Simulation summary

r2SCAN run on HfNb5 in Cmmm finished: elastic tensor component C44 = 24.0 GPa, elastic tensor component C55 = 31.6 GPa, elastic tensor component C66 = 49.9 GPa
r²SCAN+U run on SrNiSi2O6 in C2/c finished: energy separation to the next valence band of the same spin = 0.03 eV